## Na2InSbIBr5 (space group P1)
DFT (LDA) results
conventional cell volume (10 atoms): 319.8 Å³
volume per atom: 31.98 Å³

## In2Al2N3P (space group Pmm2)
DFT (r2SCAN) results
conventional cell volume (8 atoms): 119.2 Å³

## YScInN3 (space group P3m1)
DFT-PBE results
conventional cell volume (Z = 1): 78.51 Å³

## In2ZrF6 (space group C2/m)
DFT-PBEsol results
remark: doubtful: it relaxed to a cell whose proportions differ from the given one's by over 8%
conventional cell volume: 343.3 Å³
number of formula units Z: 2
volume per atom: 19.07 Å³

## Pb5Cd2Se2Te5 (space group R3m)
MACE-MPA-0 (machine-learned potential) results
conventional cell volume (hexagonal axes): 1338 Å³
number of formula units Z: 3

## Ni2Si (space group Pnma)
MACE-MPA-0 (machine-learned potential) results
conventional cell volume: 131.4 Å³
number of atoms in the cell: 12

## BaIn (space group Pm-3m)
DFT (r2SCAN) results
conventional cell volume (2 atoms): 77.60 Å³

## IrPtAu2 (space group P-6m2)
DFT-PBE results
conventional cell volume (4 atoms): 65.99 Å³